First-principles data

According to r2SCAN+rVV10, CsTlThBr₆ in P3̄1c, trigonal has a shortest Th–Br bond length of 2.84 Å, a shortest Tl–Br bond length of 3.32 Å and a shortest Cs–Br bond length of 3.63 Å.

At the r2SCAN+rVV10 level, ThTl₂Po₃ in C2/m, monoclinic shows a mean atoms-in-molecules (AIM) basin volume for Th of 26.0 Å³, a mean atoms-in-molecules (AIM) basin volume for Tl of 33.2 Å³ and a mean atoms-in-molecules (AIM) basin volume for Po of 46.7 Å³.